DFT results

1. Pb2TiSnO6 in Pmm2: MACE-MPA-0 (machine-learned potential) unit-cell volume 137.3 Å³, number of atoms in the cell 10
2. Cu6SSe7SnW in No. 160: r²SCAN+SOC unit-cell volume (hexagonal axes, Z = 3) 1054 Å³
3. ordered Ba0.5Ca0.5MgAu2Sn in No. 21: DFT-PBEsol unit-cell volume 474.9 Å³, number of atoms in the cell 20, volume per atom 23.75 Å³
4. AgAuF4 in I4/mcm: DFT-r2SCAN unit-cell volume 353.0 Å³, number of atoms in the cell 24
5. Cu2PbSe4Zn in No. 42: DFT-PBEsol unit-cell volume (32 atoms) 749.4 Å³
6. AlGa3N4 in No. 8: PET-OMat-S (machine-learned potential) unit-cell volume 195.1 Å³, number of formula units Z 2, volume per atom 12.19 Å³
7. CaLi2O2 in No. 164: DFT-r2SCAN unit-cell volume 52.20 Å³, number of formula units Z 1
8. As2Ga4PSb in No. 25: GFN1-xTB (tight binding) unit-cell volume 197.9 Å³, number of formula units Z 1
9. Hf2AsTe2 in R-3m: r²SCAN+rVV10 unit-cell volume (hexagonal axes) 386.7 Å³, number of formula units Z 3
10. BaLi2Nb2O7 in No. 139: DFT-PBEsol unit-cell volume 285.1 Å³, number of formula units Z 2
11. L12 Au3Ni: RPBE unit-cell volume (4 atoms) 67.42 Å³
12. HgO2Sr in No. 166: DFT-PBE unit-cell volume (hexagonal axes, Z = 3) 250.9 Å³
13. YBiO2Se in Cmcm: MACE-MPA-0 (machine-learned potential) unit-cell volume 372.6 Å³, number of atoms in the cell 20
14. 2H-Te2W: r²SCAN+rVV10 unit-cell volume 154.7 Å³, number of formula units Z 2
15. CaGaRh2Si in No. 107: DFT (LDA) unit-cell volume (Z = 2) 166.5 Å³
16. wurtzite CdS: DFT-PBE unit-cell volume 103.7 Å³, number of formula units Z 2
17. InO3Sb in No. 15: r²SCAN+rVV10 unit-cell volume 2288 Å³, number of atoms in the cell 160
18. rock-salt HNa: DFT-PBE unit-cell volume (Z = 4) 109.7 Å³
19. Hf3S4Se2 in No. 12: PET-MAD-S 1.6+D3(BJ) (machine-learned potential) unit-cell volume 420.5 Å³, number of atoms in the cell 18, volume per atom 23.36 Å³
20. LaPd2GaGe in P4/nmm: PET-OMat-S (machine-learned potential) unit-cell volume 198.4 Å³, number of formula units Z 2
21. BiSe3Te in No. 11: DFT-PBEsol unit-cell volume 304.8 Å³, number of atoms in the cell 10
22. As2O9Te2 in No. 167: DFT-r2SCAN unit-cell volume (hexagonal axes) 977.3 Å³, number of atoms in the cell 78
23. Al2As2InP in No. 119: DFT-r2SCAN unit-cell volume 284.4 Å³, number of formula units Z 2
24. TiSnS4 in P2/m: r²SCAN+rVV10 unit-cell volume (6 atoms) 128.5 Å³
25. Ge3S2Se in I4/mmm: PET-MAD-S 1.6 (machine-learned potential) unit-cell volume (Z = 2) 249.5 Å³
26. PbC5 in P3m1: DFT-r2SCAN unit-cell volume 58.43 Å³, number of atoms in the cell 6
27. Co2Ni9Pd in No. 123: EAM (force field) unit-cell volume 135.8 Å³, number of formula units Z 1
28. Hf16Ni31CdAl16 in I-43m: DFT-r2SCAN unit-cell volume (Z = 2) 1784 Å³, volume per atom 13.94 Å³
29. HfO3Pb in No. 99: DFT-PBE unit-cell volume 73.20 Å³, number of formula units Z 1, volume per atom 14.64 Å³
30. AuBiO6Sn2 in No. 25: DFT-PBE unit-cell volume 144.6 Å³, number of atoms in the cell 10, volume per atom 14.46 Å³
31. AgAl24Ti7 in No. 123: DFT-r2SCAN unit-cell volume (Z = 1) 503.7 Å³, volume per atom 15.74 Å³
32. FeNb5 in No. 123: r²SCAN+rVV10 unit-cell volume 100.9 Å³, number of formula units Z 1, volume per atom 16.81 Å³